DFT results

r²SCAN+rVV10 run on trigonal InCaP (P3m1) finished: energy above hull = 109 meV/atom, cohesive energy = 3.62 eV/atom, density = 4.02 g/cm³
r²SCAN run on monoclinic Au3AgCu (C2/m) finished: resistivity times mean free path along worst axis = 11.5 ×10⁻¹⁶ Ω m²
the bands' velocities (r²SCAN, with PBEsol's spin-orbit correction) run on trigonal In2CaTe3 (P-3m1), spin-orbit: if heavy finished: plasma energy in r2SCAN, with any correction for spin-orbit coupling = 2.13 eV
r²SCAN run on monoclinic PdZrGe (P21/m) finished: mean Bader basin volume (Zr) = 14.4 Å³, mean Bader basin volume (Pd) = 18.6 Å³, mean Bader basin volume (Ge) = 18.4 Å³
r²SCAN+rVV10 run on triclinic C13H6S12 (P-1) finished: energy above hull = 301 meV/atom, cohesive energy = 4.64 eV/atom, density = 1.96 g/cm³
r²SCAN run on monoclinic Ta2La5O12 (C2/m) finished: shear modulus = 55.6 GPa, Young's modulus = 148 GPa, Poisson ratio = 0.33, density = 6.98 g/cm³, hydrostatic bulk modulus = 142 GPa, universal anisotropy index = 0.16
rVV10 run on trigonal NiCo2Te6 (P-31m), nanosheet, 2 monolayers finished: cleavage energy = 0.7 J/m²
r²SCAN run on triclinic tricalcium aluminate (Ca3Al2O6) (P1) finished: net magnetic moment = 0.0 μB per atom
r²SCAN run on BaGeB2S6 (P1), at 300 K finished: frequency below which heat is carried in 100 nm grains (50%) = 55 cm-1, frequency below which heat is carried in 100 nm grains (90%) = 230 cm-1
GGA-PBEsol run on tetragonal Rh3MnMg2 (P4/mmm), zinc-on-magnesium substitution, 1 of 8 replaced finished: density of states within about 0.4 eV of the Fermi level = 0.751 states/eV per atom, net spin moment of the cell = 0.039 μB, largest spin moment on one atom = 3.257 μB
PET-OMAD-S (machine-learned potential) run on rhombohedral ordered CdS0.75Se0.125Te0.125 (R3m) finished: lowest optical phonon at the zone centre (negative if imaginary) = 17.76 cm⁻¹
r²SCAN run on tetragonal Rh2ScY (P4/mmm) finished: reflectance (450 nm) = 30 %, reflectance (550 nm) = 45 %, reflectance (633 nm) = 55 %, reflectance (650 nm) = 56 %
r²SCAN run on cubic Cu3Zr (Fm-3m) finished: wavelength (dip in reflectance) = 560 nm, reflectance (dip in reflectance) = 34 %
r²SCAN run on tetragonal BeCu2GeTe4 (I-4) finished: formation energy = -0.2 eV per atom
r²SCAN with spin-orbit coupling in second variation run on V2MnBiPo2 (P-3m1) finished: orbital moment of the most magnetic atom in r2SCAN = 0.073 μB
r²SCAN run on Ta2Rh3Pd3 (Pmmm) finished: interband ε2 (0.5 eV) = 20, interband ε2 (0.75 eV) = 24, interband ε2 (1 eV) = 27, interband ε2 (1.25 eV) = 36, interband ε2 (1.5 eV) = 33, interband ε2 (2 eV) = 44